First-principles data

According to r²SCAN+rVV10, a-Ge–As–Te (30 at.% Ge, 39 at.% As and 31 at.% Te) (remark: a learned potential made the glass) has a c_v (harmonic, 500 K) of 0.271 J g⁻¹ K⁻¹ and a c_v (harmonic, 600 K) of 0.272 J g⁻¹ K⁻¹.
At the r²SCAN+rVV10 level, amorphous B61H23N16 at 2.078 g/cm³ (remark: a learned potential made the glass) shows a c_v (harmonic, 500 K) of 1.74 J g⁻¹ K⁻¹ and a c_v (harmonic, 600 K) of 1.93 J g⁻¹ K⁻¹.
At the r²SCAN+rVV10 level, a-Si-B-O-N (cation ratio Si:B = 95:5, N/(N+O) = 0.2) (remark: a learned potential made the glass; the cells have voids) shows a c_v (harmonic, 500 K) of 0.976 J g⁻¹ K⁻¹ and a c_v (harmonic, 600 K) of 1.04 J g⁻¹ K⁻¹.
At the DFT-r2SCAN level, a-W–Si–N (36 at.% W, 14 at.% Si and 50 at.% N) (remark: a learned potential made the glass) shows a c_v (harmonic, 100 K) of 0.104 J g⁻¹ K⁻¹, a c_v (harmonic, 150 K) of 0.149 J g⁻¹ K⁻¹, a c_v (harmonic, 200 K) of 0.186 J g⁻¹ K⁻¹, a c_v (harmonic, 250 K) of 0.214 J g⁻¹ K⁻¹, a c_v (harmonic, 300 K) of 0.236 J g⁻¹ K⁻¹ and a c_v (harmonic, 400 K) of 0.265 J g⁻¹ K⁻¹.
According to r²SCAN+rVV10, amorphous Hf53Y47 oxynitride with 22% N (remark: a learned potential made the glass) has a c_v (harmonic, 500 K) of 0.363 J g⁻¹ K⁻¹ and a c_v (harmonic, 600 K) of 0.374 J g⁻¹ K⁻¹.
According to r²SCAN+rVV10, amorphous Ge48As13Te39 (remark: a learned potential made the glass) has a c_v (harmonic, 100 K) of 0.196 J g⁻¹ K⁻¹, a c_v (harmonic, 150 K) of 0.228 J g⁻¹ K⁻¹, a c_v (harmonic, 200 K) of 0.242 J g⁻¹ K⁻¹, a c_v (harmonic, 250 K) of 0.250 J g⁻¹ K⁻¹, a c_v (harmonic, 300 K) of 0.254 J g⁻¹ K⁻¹ and a c_v (harmonic, 400 K) of 0.258 J g⁻¹ K⁻¹.
According to r²SCAN+rVV10, a-Ge–Sb–Te–Se (22 at.% Ge, 9 at.% Sb, 45 at.% Te and 24 at.% Se) (remark: a learned potential made the glass) has a c_v (harmonic, 100 K) of 0.186 J g⁻¹ K⁻¹, a c_v (harmonic, 150 K) of 0.212 J g⁻¹ K⁻¹, a c_v (harmonic, 200 K) of 0.223 J g⁻¹ K⁻¹, a c_v (harmonic, 250 K) of 0.229 J g⁻¹ K⁻¹, a c_v (harmonic, 300 K) of 0.233 J g⁻¹ K⁻¹ and a c_v (harmonic, 400 K) of 0.237 J g⁻¹ K⁻¹.
At the DFT-r2SCAN level, amorphous Fe39Co25P20B16 (remark: a learned potential made the glass) shows a c_v (harmonic, 500 K) of 0.529 J g⁻¹ K⁻¹ and a c_v (harmonic, 600 K) of 0.539 J g⁻¹ K⁻¹.
According to r²SCAN+rVV10, a-Ta₀.₇Zr₀.₃Ox (remark: a learned potential made the glass) has a c_v (harmonic, 100 K) of 0.137 J g⁻¹ K⁻¹, a c_v (harmonic, 150 K) of 0.204 J g⁻¹ K⁻¹, a c_v (harmonic, 200 K) of 0.256 J g⁻¹ K⁻¹, a c_v (harmonic, 250 K) of 0.295 J g⁻¹ K⁻¹, a c_v (harmonic, 300 K) of 0.324 J g⁻¹ K⁻¹ and a c_v (harmonic, 400 K) of 0.362 J g⁻¹ K⁻¹.
At the r²SCAN+rVV10 level, a-TiHfOx (Ti:Hf = 61:39) (remark: a learned potential made the glass) shows a c_v (harmonic, 100 K) of 0.159 J g⁻¹ K⁻¹, a c_v (harmonic, 150 K) of 0.250 J g⁻¹ K⁻¹, a c_v (harmonic, 200 K) of 0.324 J g⁻¹ K⁻¹, a c_v (harmonic, 250 K) of 0.380 J g⁻¹ K⁻¹, a c_v (harmonic, 300 K) of 0.421 J g⁻¹ K⁻¹ and a c_v (harmonic, 400 K) of 0.474 J g⁻¹ K⁻¹.
At the r²SCAN+rVV10 level, a-Bi₀.₅₅Te₀.₄₅Ox (remark: a learned potential made the glass) shows a c_v (harmonic, 500 K) of 0.313 J g⁻¹ K⁻¹ and a c_v (harmonic, 600 K) of 0.320 J g⁻¹ K⁻¹.
At the DFT-r2SCAN level, calcium-magnesium metallic glass (70 at.% Ca and 30 at.% Mg) (remark: a learned potential made the glass) shows a c_v (harmonic, 500 K) of 0.697 J g⁻¹ K⁻¹ and a c_v (harmonic, 600 K) of 0.699 J g⁻¹ K⁻¹.
At the r²SCAN+rVV10 level, a-LaAlOx (La:Al = 72:28) (remark: a learned potential made the glass) shows a c_v (harmonic, 100 K) of 0.183 J g⁻¹ K⁻¹, a c_v (harmonic, 150 K) of 0.259 J g⁻¹ K⁻¹, a c_v (harmonic, 200 K) of 0.313 J g⁻¹ K⁻¹, a c_v (harmonic, 250 K) of 0.351 J g⁻¹ K⁻¹, a c_v (harmonic, 300 K) of 0.378 J g⁻¹ K⁻¹ and a c_v (harmonic, 400 K) of 0.412 J g⁻¹ K⁻¹.
According to r²SCAN+rVV10, a-Ge–Te–Se (42 at.% Ge, 29 at.% Te and 29 at.% Se) (remark: a learned potential made the glass) has a c_v (harmonic, 500 K) of 0.272 J g⁻¹ K⁻¹ and a c_v (harmonic, 600 K) of 0.273 J g⁻¹ K⁻¹.
According to DFT-r2SCAN, Fe–P metallic glass (85 at.% Fe and 15 at.% P) (remark: a learned potential made the glass) has a c_v (harmonic, 100 K) of 0.246 J g⁻¹ K⁻¹, a c_v (harmonic, 150 K) of 0.340 J g⁻¹ K⁻¹, a c_v (harmonic, 200 K) of 0.390 J g⁻¹ K⁻¹, a c_v (harmonic, 250 K) of 0.418 J g⁻¹ K⁻¹, a c_v (harmonic, 300 K) of 0.435 J g⁻¹ K⁻¹ and a c_v (harmonic, 400 K) of 0.454 J g⁻¹ K⁻¹.
According to r²SCAN+rVV10, amorphous Hf73Al27 oxynitride with 17% N (remark: a learned potential made the glass) has a c_v (harmonic, 500 K) of 0.363 J g⁻¹ K⁻¹ and a c_v (harmonic, 600 K) of 0.377 J g⁻¹ K⁻¹.
According to r²SCAN+rVV10, amorphous Ta52Sc26Hf17Si5 oxide (remark: a learned potential made the glass) has a c_v (harmonic, 500 K) of 0.401 J g⁻¹ K⁻¹ and a c_v (harmonic, 600 K) of 0.416 J g⁻¹ K⁻¹.
At the r²SCAN+rVV10 level, amorphous Al53Si39B8 oxynitride with 34% N (remark: a learned potential made the glass) shows a c_v (harmonic, 500 K) of 1.00 J g⁻¹ K⁻¹ and a c_v (harmonic, 600 K) of 1.07 J g⁻¹ K⁻¹.
According to r²SCAN+rVV10, a-SiO₂-PbO (48 mol% SiO₂, balance PbO) (remark: a learned potential made the glass) has a c_v (harmonic, 100 K) of 0.158 J g⁻¹ K⁻¹, a c_v (harmonic, 150 K) of 0.209 J g⁻¹ K⁻¹, a c_v (harmonic, 200 K) of 0.248 J g⁻¹ K⁻¹, a c_v (harmonic, 250 K) of 0.280 J g⁻¹ K⁻¹, a c_v (harmonic, 300 K) of 0.305 J g⁻¹ K⁻¹ and a c_v (harmonic, 400 K) of 0.341 J g⁻¹ K⁻¹.
At the r²SCAN+rVV10 level, a-Si₀.₇₃La₀.₂₇Ox (remark: a learned potential made the glass) shows a c_v (harmonic, 500 K) of 0.663 J g⁻¹ K⁻¹ and a c_v (harmonic, 600 K) of 0.700 J g⁻¹ K⁻¹.
At the r²SCAN+rVV10 level, a-Ti₀.₄₄Si₀.₃₃Ta₀.₂₃Ox (remark: a learned potential made the glass) shows a c_v (harmonic, 100 K) of 0.194 J g⁻¹ K⁻¹, a c_v (harmonic, 150 K) of 0.299 J g⁻¹ K⁻¹, a c_v (harmonic, 200 K) of 0.383 J g⁻¹ K⁻¹, a c_v (harmonic, 250 K) of 0.450 J g⁻¹ K⁻¹, a c_v (harmonic, 300 K) of 0.502 J g⁻¹ K⁻¹ and a c_v (harmonic, 400 K) of 0.576 J g⁻¹ K⁻¹.
At the r²SCAN+rVV10 level, amorphous indium zinc oxide (In₀.₈₇Zn₀.₁₃O₁.₄₃₅) (remark: a learned potential made the glass) shows a c_v (harmonic, 100 K) of 0.171 J g⁻¹ K⁻¹, a c_v (harmonic, 150 K) of 0.246 J g⁻¹ K⁻¹, a c_v (harmonic, 200 K) of 0.302 J g⁻¹ K⁻¹, a c_v (harmonic, 250 K) of 0.342 J g⁻¹ K⁻¹, a c_v (harmonic, 300 K) of 0.370 J g⁻¹ K⁻¹ and a c_v (harmonic, 400 K) of 0.405 J g⁻¹ K⁻¹.
According to r²SCAN+rVV10, amorphous B37N32H31 at 2.405 g/cm³ (remark: a learned potential made the glass; the glass is under strong stress) has a c_v (harmonic, 500 K) of 1.60 J g⁻¹ K⁻¹ and a c_v (harmonic, 600 K) of 1.82 J g⁻¹ K⁻¹.
According to r²SCAN+rVV10, amorphous silicon-nitrogen (62 at.% Si and 38 at.% N, density 2.821 g/cm³) (remark: a learned potential made the glass) has a c_v (harmonic, 100 K) of 0.207 J g⁻¹ K⁻¹, a c_v (harmonic, 150 K) of 0.366 J g⁻¹ K⁻¹, a c_v (harmonic, 200 K) of 0.503 J g⁻¹ K⁻¹, a c_v (harmonic, 250 K) of 0.615 J g⁻¹ K⁻¹, a c_v (harmonic, 300 K) of 0.704 J g⁻¹ K⁻¹ and a c_v (harmonic, 400 K) of 0.828 J g⁻¹ K⁻¹.